Simulation summary

optB88-vdW run on Cr₂Nb₂WN₅ (No. 44) (remark: another spin order may be lower) finished: net magnetic moment = 4.44 μB/formula unit
r²SCAN run on BaTiO (P-1) (remark: the magnetic order is undecided) finished: magnetic moment = 0.21 μB/formula unit
r2SCAN+rVV10 run on Cr9Te (P4/nmm) (remark: the magnetic order is undecided) finished: total magnetic moment per formula unit = 3.99 μB
r²SCAN run on Fe₄TeSe₅ (No. 1) finished: net moment = 0.00 μB per formula unit
r²SCAN run on Ir₄Mg₄Ba₃ (No. 217) finished: total spin moment = 0.00 μB per formula unit
PBEsol run on Fe5Rh4Co (P4/m) (remark: another spin order may be lower) finished: magnetic moment = 21.28 μB/formula unit
r2SCAN+rVV10 run on InYTe₂ (No. 166) finished: total spin moment per formula unit = 0.00 μB
r²SCAN run on SnNaP (No. 186) finished: net moment per formula unit = 0.00 μB
r²SCAN run on LaEu4O5 (I4/mmm) finished: magnetic moment = 0.00 μB per formula unit
r²SCAN run on RbAuF2 (Pa-3) finished: net moment = 0.00 μB/formula unit
r²SCAN run on W₂AlCsO₈ (No. 164) finished: magnetic moment per formula unit = 0.00 μB
r²SCAN run on Ru₂GeSi (No. 4) finished: magnetic moment per formula unit = 0.00 μB
r2SCAN+rVV10 run on Cu2HgGeTe3Se (Cm) finished: magnetic moment = 0.00 μB per formula unit
HSE06+D3 run on GaN₅O₁₄ (No. 82) finished: total magnetic moment = 0.00 μB/formula unit
r²SCAN run on PdMgY₂O₆ (No. 14) finished: magnetic moment per formula unit = 0.00 μB
rev-vdW-DF2 run on CuCdNb4Br4F24 (P-1) (remark: the magnetic order is undecided) finished: net magnetic moment = 1.00 μB/formula unit